Computed values

[BEEF-vdW] orthorhombic Cu2PbSeTe2 in Cmc21: density of states within about 0.4 eV of the Fermi level = 0.663 states/eV per atom
[LDA] Ag2In in P-6m2 (remark: doubtful): density of states within about 0.4 eV of the Fermi level = 0.255 states/eV per atom
[HSE06] orthorhombic RhCo3Ni2Al6 in Fmmm, palladium-on-nickel substitution (Pd_Ni), 1 in 4: density of states within about 0.4 eV of the Fermi level = 0.216 states/eV per atom, largest spin moment on one atom = 1.496 μB
[SCAN] orthorhombic Sr2Zn3HgAl4 in Amm2: density of states within about 0.4 eV of the Fermi level = 0.345 states/eV per atom
[PBEsol] trigonal Hf3Zr3FeSe2 in P31m, 2 + 2 superlattice: density of states within about 0.4 eV of the Fermi level = 0.715 states/eV per atom
[r2SCAN] NbAg4 in C2/m, on the lattice of VAg4: density of states within about 0.4 eV of the Fermi level = 0.767 states/eV per atom
[r2SCAN+D3(BJ)] W4Te7S in Pm, +1.5% biaxial strain in the (001) plane, other dimensions held: density of states within about 0.4 eV of the Fermi level = 0.245 states/eV per atom, energy relative to the unstrained cell = 6.774 meV/atom, mean in-plane stress, positive in tension = 2.765 GPa
[SOGGA] Ni2Ge in P-62m: density of states within about 0.4 eV of the Fermi level = 0.504 states/eV per atom